Computed values

* K3PtIn3O8 in R-3m: r2SCAN meta-GGA mean atoms-in-molecules (AIM) charge on K 0.84 e, mean atoms-in-molecules (AIM) charge on Pt 1.51 e, mean atoms-in-molecules (AIM) charge on In 1.88 e, mean atoms-in-molecules (AIM) charge on O -1.21 e